DFT-r2SCAN predicts that monoclinic VCr2Ga2 (space group C2/m, no. 12) has a ΔE_hull of 9 meV/atom, a cohesive energy of 3.64 eV atom⁻¹, a total density of states (TDOS) at EF of 0.17 per eV per atom, an unrenormalized Sommerfeld coefficient γ0 of 2.05 mJ/(mol K²) and a theoretical density of 6.73 g/cm3. DFT-r2SCAN gives wolframite-type scandium tantalate (ScTaO4) a S_vib(50 K) of 5.4 J/(mol K), a S_vib(100 K) of 22.8 J/(mol K), a S_vib(200 K) of 66.6 J/(mol K), a S_vib(298 K) of 106.2 J/(mol K), a S_vib(600 K) of 195.0 J/(mol K) and a S_vib(1000 K) of 267.6 J/(mol K). r2SCAN+D4, harmonic, at constant volume predicts that hexagonal W2Si3As3S4 (space group P-6, no. 174) has a Cv (r2SCAN, harmonic, T = 298 K) of 254 J/(mol K). DFT-r2SCAN gives Zr4Ag (space group I4/mmm) a ΔE_hull of 30 meV/atom, a cohesive energy of 5.15 eV atom⁻¹, a total density of states (TDOS) at EF of 0.79 per eV per atom, an unrenormalized Sommerfeld coefficient γ0 of 9.35 mJ/(mol K²) and a theoretical density of 7.15 g/cm3. DFT-r2SCAN predicts that Sc4Pd2Zn5 (space group P2/m) has a ΔE_hull of 111 meV/atom, a cohesive energy of 3.36 eV atom⁻¹, a total density of states (TDOS) at EF of 0.58 per eV per atom, an unrenormalized Sommerfeld coefficient γ0 of 15.0 mJ/(mol K²) and a theoretical density of 6.05 g/cm3. DFT-r2SCAN predicts that cubic URh3B (space group Pm-3m, no. 221) has a ΔE_hull of 12 meV/atom, a cohesive energy of 6.28 eV atom⁻¹, a total density of states (TDOS) at EF of 0.77 per eV per atom, an unrenormalized Sommerfeld coefficient γ0 of 9.15 mJ/(mol K²), a theoretical density of 12.44 g/cm3 and a formation enthalpy with spin-orbit coupling of -0.699 eV atom⁻¹. PBEsol+DMFT gives Ni4Sn (space group R-3m) (on the lattice of Cu4Sn) a Sommerfeld coefficient γ of 103.85 mJ/(mol K²). DFT-r2SCAN gives tetragonal Sr2SiO3Cl2 (space group I4/m, no. 87) a CV at 50 K of 44.0 J/(mol K), a CV at 100 K of 93.6 J/(mol K), a CV at 200 K of 138.4 J/(mol K), a CV at 298 K of 159.2 J/(mol K), a CV at 600 K of 184.8 J/(mol K) and a CV at 1000 K of 193.6 J/(mol K). DFT-r2SCAN gives orthorhombic Fe2NiIr (space group Cmmm, no. 65) a ΔE_hull of 68 meV/atom, a cohesive energy of 5.37 eV atom⁻¹, a total density of states (TDOS) at EF of 0.63 per eV per atom, an unrenormalized Sommerfeld coefficient γ0 of 5.92 mJ/(mol K²), a theoretical density of 12.1 g/cm3 and a formation enthalpy with spin-orbit coupling of -0.096 eV atom⁻¹. PBEsol+DMFT gives tetragonal ZrTi2Mo (space group P4/mmm, no. 123) a Sommerfeld coefficient γ of 17.796 mJ/(mol K²). DFT-r2SCAN predicts that tetragonal LaCoIn5 (space group P4/mmm, no. 123) has a CV at 50 K of 84.7 J/(mol K), a CV at 100 K of 140.0 J/(mol K), a CV at 200 K of 164.5 J/(mol K), a CV at 298 K of 170.1 J/(mol K), a CV at 600 K of 173.6 J/(mol K) and a CV at 1000 K of 174.3 J/(mol K). DFT-r2SCAN predicts that pure PtSn has a volumetric change from elements to compound of -5.33 %, a ΔHf of -129.2 kJ/mol and a decomposition energy (compound minus competing phases) of -24 kJ/mol.